| compound | space group | method | remark | result |
|---|---|---|---|---|
| MgH3SCl3 | #6 | HSE06 | - | net moment 0.00 μB/formula unit |
| Ce4US10 | #87 | r²SCAN | - | magnetic moment per formula unit 2.00 μB |
| CaHg3Se4 | #215 | r2SCAN+rVV10 | - | total spin moment 0.00 μB per formula unit |
| Ru3NbN4 | #221 | vdW-DF-cx | doubtful | net magnetic moment 0.00 μB/formula unit |
| Fe6O7 | C2 | r2SCAN+U+rVV10 | - | total magnetic moment 0.00 μB/formula unit |
| Cu2Mg22MnO28 | #12 | r2SCAN+U | the magnetic order is undecided | net moment per formula unit 0.00 μB |
| delafossite YCuO2 | R-3m | r²SCAN | - | total magnetic moment 0.00 μB/formula unit |
| Hf4ZrC5 | #87 | PBEsol | - | total magnetic moment 0.00 μB per formula unit |
| LiFeSe2 | #122 | r²SCAN | - | total magnetic moment 0.00 μB per formula unit |
| V4AlTe8 | F-43m | PBE | - | total magnetic moment per formula unit 6.74 μB |
| K2Ru(NO)(NO2)2Cl3 | #11 | r2SCANh | - | net magnetic moment 0.00 μB per formula unit |
| NaCuMnSe2 | #8 | N12 | - | magnetic moment 0.00 μB/formula unit |